## KPd2Sb2 [#12]
r2SCAN+rVV10 results
states at Fermi level with spin-orbit coupling: 0.35 per eV per atom

## YMg4Au5 [#123]
r2SCAN results
states at Fermi level with spin-orbit coupling: 0.37 per eV per atom

## CsNa2Te2 [#11]
r2SCAN+rVV10 results
states at Fermi level with spin-orbit coupling: 0.06 per eV per atom

## K2AgUSe4 [#10]
r2SCAN+rVV10 results
states at Fermi level with spin-orbit coupling: 0.30 per eV per atom

## Pt7Al [#225]
r2SCAN results
states at Fermi level with spin-orbit coupling: 1.01 per eV per atom
cohesive energy with spin-orbit coupling: 5.30 eV/atom

## Ca7Sn3N2 [#65]
r2SCAN results
states at Fermi level with spin-orbit coupling: 0.08 per eV per atom

## CaPt2Sn2 [#129]
r2SCAN results
states at Fermi level with spin-orbit coupling: 0.41 per eV per atom

## Sc2HfIr3Ge3 [#38]
r2SCAN results
states at Fermi level with spin-orbit coupling: 0.37 per eV per atom

## La5InSn2 [I4/mcm]
r2SCAN results
states at Fermi level with spin-orbit coupling: 0.65 per eV per atom

## Ta2Ni4Zn3 [#164]
r2SCAN results
states at Fermi level with spin-orbit coupling: 0.65 per eV per atom
cohesive energy with spin-orbit coupling: 4.38 eV/atom

## YMg6Hf [Cmmm]
r2SCAN results
states at Fermi level with spin-orbit coupling: 0.43 per eV per atom
cohesive energy with spin-orbit coupling: 2.51 eV/atom

## Rb2CeThSe4 [#10]
r2SCAN+rVV10 results
states at Fermi level with spin-orbit coupling: 0.67 per eV per atom

## Ca2LaAu [#63]
r2SCAN results
states at Fermi level with spin-orbit coupling: 1.00 per eV per atom

## Ba2Au3Sn6 [#189]
r2SCAN results
states at Fermi level with spin-orbit coupling: 0.32 per eV per atom

## ScFe4Sn6 [#121]
r2SCAN results
states at Fermi level with spin-orbit coupling: 0.43 per eV per atom

## CuAuSb2 [#38]
r2SCAN results
states at Fermi level with spin-orbit coupling: 0.28 per eV per atom

## Hf4InGeN2 [#187]
r2SCAN results
states at Fermi level with spin-orbit coupling: 0.36 per eV per atom

## Chevrel-phase Mo3Te4
r2SCAN results
states at Fermi level with spin-orbit coupling: 0.30 per eV per atom

## Ba3Ga2Sn7 [#10]
r2SCAN results
states at Fermi level with spin-orbit coupling: 0.45 per eV per atom

## Ca4Sn2N [#141]
r2SCAN results
states at Fermi level with spin-orbit coupling: 0.49 per eV per atom

## SrPt4B [#191]
r2SCAN results
states at Fermi level with spin-orbit coupling: 0.44 per eV per atom

## Sr6Pd2PtN [#14]
r2SCAN results
states at Fermi level with spin-orbit coupling: 0.61 per eV per atom

## Pd3AuSn6 [#166]
r2SCAN results
states at Fermi level with spin-orbit coupling: 0.34 per eV per atom

## La2CuSn [#11]
r2SCAN results
states at Fermi level with spin-orbit coupling: 0.59 per eV per atom

## Zr2Ru5SnSi2 [#127]
r2SCAN results
states at Fermi level with spin-orbit coupling: 0.21 per eV per atom

## Ba2RhPt3As4 [P-4m2]
r2SCAN results
states at Fermi level with spin-orbit coupling: 0.54 per eV per atom

## ScAgAuGa [#216]
r2SCAN results
states at Fermi level with spin-orbit coupling: 0.36 per eV per atom

## La4Rh2Au [#122]
r2SCAN results
states at Fermi level with spin-orbit coupling: 0.89 per eV per atom

## Sr2Pt6SiSb [#12]
r2SCAN results
states at Fermi level with spin-orbit coupling: 0.40 per eV per atom

## CoPt2Sn4 [#166]
r2SCAN results
states at Fermi level with spin-orbit coupling: 0.33 per eV per atom

## BaPdPtBi2 [#11]
r2SCAN+rVV10 results
states at Fermi level with spin-orbit coupling: 0.52 per eV per atom

## Y8AsTe4S3 [R-3m]
r2SCAN+rVV10 results
states at Fermi level with spin-orbit coupling: 0.27 per eV per atom